Computed values

LiCu15InB15S32 (P1) by B3LYP => formation energy with respect to competing phases 94 meV per atom
LiPd4O5 (P2/m) by DFT (r2SCAN) => formation energy with respect to competing phases 18 meV per atom, electronic density of states at the Fermi level N(EF) 0.31 per eV per atom
CaHf4TiCo4PtSb6 (P3m1) by DFT (r2SCAN) => formation energy with respect to competing phases 4 meV per atom